Computed values

With PBEsol with Hubbard-I f levels, we obtain for Sm2Mg3Os (P4/mmm, tetragonal) a calculated gap in the Hubbard-I limit, where it is zero or a 4f level sets it of 0.0 eV.